First-principles data

C7H6Br2N4Zn [P21/c]; r²SCAN+rVV10; number of 1s electrons per hydrogen atom in filled states: 0.7; centre of gravity of the occupied H 1s states with respect to the top of the valence band: -6.43 eV; number of 4p electrons per bromine atom in filled states: 5.7; centre of gravity of the occupied Br 4p states with respect to the top of the valence band: -0.84 eV
Zr3GaO [Cmcm]; r2SCAN meta-GGA; shear modulus μ: 77.4 GPa; Young's modulus: 199 GPa; Poisson's ratio: 0.28; D_calc: 7.04 g cm⁻³; modulus of hydrostatic compression: 152 GPa; universal anisotropy index A^U: 0.92
SrRhPd2Ga4 [R-3m]; r2SCAN meta-GGA; average Bader volume per Sr atom: 20.6 Å³; average Bader volume per Rh atom: 16.6 Å³; average Bader volume per Pd atom: 20.7 Å³; average Bader volume per Ga atom: 17.1 Å³
rhombohedral Ba6MoWO12 [R-3]; DFT (PBEsol) (remark: doubtful); hole effective mass mh* harmonically averaged over directions: 3.931 m_e